Simulation summary

[DFT (PBEsol)] HoOs2Pb2 [I4/mmm]: conventional cell volume (Z = 2) = 224.0 Å³